Computed values

We ran WC on AuCu3-type lanthanum tristannide and found that its unit cell volume (4 atoms) is 106.4 Å³.
We ran DFT (r2SCAN) on Cu9Al [Pbcm] and found that its unit cell volume (40 atoms) is 471.6 Å³.
When In3Ni4Y2 [P-3m1, no. 164] is calculated with DFT-PBEsol, the cell volume V (9 atoms) is 155.5 Å³ and the volume per atom is 17.27 Å³.
When ZrBaLi2O4 [I-42m, no. 121] is calculated with hybrid DFT (HSE06), the cell volume is 225.3 Å³ and the number of formula units Z is 2.